Computed values

Task: estimate the r2SCAN meta-GGA result for C on O's site next to C on O's site in alpha-Al2O3 in R-3c (remark: C_O–C_O(+6) may not be converged; a level of C_O–C_O may be missing).
Answer: metastable (6+/5+) thermodynamic transition level above the valence band edge 0.31 eV

Task: estimate the r2SCAN meta-GGA result for an Al_Zr-Sc_Zr pair in monoclinic zirconium oxide (remark: the host may rearrange around Al_Zr–Sc_Zr(0)).
Answer: metastable (0/1-) thermodynamic transition level above the valence band edge 0.54 eV

Task: estimate the r2SCAN meta-GGA result for the Mg_Ti defect in anatase titania in I41/amd.
Answer: metastable (0/1-) thermodynamic transition level above the valence band edge 0.29 eV and metastable (1-/2-) thermodynamic transition level above the valence band edge 0.23 eV

Q: What does PBE0 give for O on N's site in BN in F-43m?
A: The metastable (1+/0) thermodynamic transition level above the valence band edge is 5.82 eV and the metastable (0/1-) thermodynamic transition level above the valence band edge is 5.77 eV.

Q: What does PBE0 give for O vacancy in ZrSiO4 in I41/amd?
A: The metastable (2+/1+) thermodynamic transition level above the valence band edge is 4.09 eV and the metastable (1+/0) thermodynamic transition level above the valence band edge is 3.42 eV.

Q: What does HSE06 hybrid DFT give for B on Ga's site next to interstitial Be in wurtzite GaN in P63mc?
A: The metastable (2+/1+) thermodynamic transition level above the valence band edge is 3.12 eV, the metastable (2+/1+) thermodynamic transition level below the conduction band edge is 0.07 eV, the metastable (1+/0) thermodynamic transition level above the valence band edge is 2.63 eV and the metastable (1+/0) thermodynamic transition level below the conduction band edge is 0.57 eV.

Task: estimate the HSE06 hybrid DFT result for a C_O-Va_O pair in quartz (silicon dioxide) in P3221 (remark: C_O–v_O(+2) has rearranged away from the named sites; the host may rearrange around C_O–v_O(+2); a lower state of C_O–v_O(+2) may be missing; C_O–v_O(+2) may not be converged).
Answer: metastable (3+/2+) thermodynamic transition level above the valence band edge 0.29 eV and metastable (3+/2+) thermodynamic transition level below the conduction band edge 7.50 eV

Task: estimate the HSE06 hybrid DFT result for Si on Hf's site next to a vacancy of O in monoclinic HfO2 in P21/c.
Answer: metastable (2+/1+) thermodynamic transition level above the valence band edge 4.27 eV, metastable (2+/1+) thermodynamic transition level below the conduction band edge 1.42 eV, metastable (1+/0) thermodynamic transition level above the valence band edge 3.75 eV, metastable (1+/0) thermodynamic transition level below the conduction band edge 1.94 eV, metastable (2-/3-) thermodynamic transition level above the valence band edge 5.37 eV and metastable (2-/3-) thermodynamic transition level below the conduction band edge 0.32 eV

Q: What does HSE06 hybrid DFT give for a N_C-S_C pair in diamond (carbon)?
A: The metastable (1+/0) thermodynamic transition level above the valence band edge is 4.33 eV and the metastable (1+/0) thermodynamic transition level below the conduction band edge is 0.97 eV.

Q: What does HSE06 hybrid DFT give for a Va_Mg-H_i pair in B1 magnesia?
A: The metastable (2-/3-) thermodynamic transition level above the valence band edge is 5.94 eV and the metastable (2-/3-) thermodynamic transition level below the conduction band edge is 0.60 eV.